PBEsol run on AgCo4Cu (space group P4/mmm, No. 123) finished: unit cell volume = 69.90 Å³, number of atoms in the cell = 6
r2SCAN run on Ge4La3Zn4 (space group Immm, No. 71) finished: unit cell volume = 469.5 Å³, number of formula units Z = 2
r2SCAN+U run on Fe2Mn3O8 (space group Pmn2_1, No. 31) finished: unit cell volume = 270.4 Å³, number of atoms in the cell = 26, volume per atom = 10.40 Å³
PBEsol run on InAl3N2As2 (space group P3m1) finished: unit cell volume = 139.6 Å³, number of formula units Z = 1
BEEF-vdW run on AgBi2Sc3Se8 (space group R3m, No. 160) finished: unit cell volume (hexagonal axes, 42 atoms) = 1204 Å³
r2SCAN+rVV10 run on C6H14N4O2 (space group C2/c, No. 15) finished: unit cell volume = 794.6 Å³, number of atoms in the cell = 104, volume per atom = 7.640 Å³
PET-OMAD-S (machine-learned potential) run on rocksalt gallium(III) nitride (space group Fm-3m, No. 225) finished: unit cell volume = 75.28 Å³, number of atoms in the cell = 8
rVV10 run on AlBNP (space group Amm2, No. 38) finished: unit cell volume = 379.0 Å³, number of atoms in the cell = 24
MACE-MPA-0 (machine-learned potential) run on B4OsRu (space group Pmm2, No. 25) finished: unit cell volume = 53.69 Å³, number of atoms in the cell = 6
r2SCAN+rVV10 run on MgSe3Zr (space group Fddd, No. 70) finished: unit cell volume = 1926 Å³, number of formula units Z = 16
r2SCAN+rVV10 run on FrCuBr2 (space group P42/m) finished: unit cell volume = 359.4 Å³, number of formula units Z = 2
r2SCAN run on GdN (space group Fm-3m) finished: unit cell volume = 123.0 Å³, number of formula units Z = 4
SevenNet-0 (machine-learned potential) run on Al5InN6 (space group Cm, No. 8) finished: unit cell volume (24 atoms) = 274.8 Å³
PET-OMat-S (machine-learned potential) run on Ag2SrTe2 (space group P-3m1, No. 164) finished: unit cell volume = 149.3 Å³, number of formula units Z = 1, volume per atom = 29.86 Å³
PBEsol run on C5Nb3VW (space group R3m, No. 160) finished: unit cell volume (hexagonal axes) = 312.6 Å³, number of formula units Z = 3
PBEsol run on CaGa3Mg (space group I-4m2, No. 119) finished: unit cell volume = 203.4 Å³, number of formula units Z = 2
HSE06 run on FRb3Te (space group Pm-3m, No. 221) finished: unit cell volume (5 atoms) = 171.3 Å³
PET-OMat-S (machine-learned potential) run on Ru2PtAgAl6 (space group Amm2) finished: unit cell volume (20 atoms) = 292.0 Å³
r2SCAN run on CaNi12B6 (space group R-3m) finished: unit cell volume (hexagonal axes) = 566.6 Å³, number of atoms in the cell = 57
r2SCAN run on Al3Au2Cu2InTe8 (space group C2, No. 5) finished: unit cell volume (32 atoms) = 941.0 Å³
PET-MAD-S 1.6+D3(BJ) (machine-learned potential) run on PS2 (space group C2, No. 5) finished: unit cell volume (24 atoms) = 565.0 Å³
rVV10 run on CdSe2Sn (space group P6_3mc, No. 186) finished: unit cell volume = 256.2 Å³, number of atoms in the cell = 8
r2SCAN run on PdSrTl2 (space group Cmcm, No. 63) finished: unit cell volume (Z = 4) = 413.3 Å³
r2SCAN run on CaCu2Zn9 (space group I4_1/amd, No. 141) finished: unit cell volume (48 atoms) = 720.5 Å³
HSE06 run on Nb5C2N3 (space group P-6m2) finished: unit cell volume (10 atoms) = 109.1 Å³, volume per atom = 10.91 Å³
PET-OMAD-S (machine-learned potential) run on AuPt (space group R-3m, No. 166) finished: unit cell volume (hexagonal axes) = 95.47 Å³, number of atoms in the cell = 6
PBEsol run on AlGaS3 (space group R-3, No. 148) finished: unit cell volume (hexagonal axes) = 525.4 Å³, number of atoms in the cell = 30, volume per atom = 17.51 Å³
r2SCAN run on CuScCl4 (space group Cmcm) finished: unit cell volume = 545.8 Å³, number of formula units Z = 4, volume per atom = 22.74 Å³
r2SCAN run on Si4Sn (space group R-3m, No. 166) finished: unit cell volume (hexagonal axes, 30 atoms) = 684.8 Å³
optB88-vdW run on Mg4Te3Se (space group Pmm2) finished: unit cell volume (8 atoms) = 258.1 Å³
PET-OMAD-S (machine-learned potential) run on Ba2TlPCl2 (space group P-6m2) finished: unit cell volume = 202.0 Å³, number of formula units Z = 1
r2SCAN run on BIn2N3 (space group P3m1, No. 156) finished: unit cell volume = 149.2 Å³, number of formula units Z = 2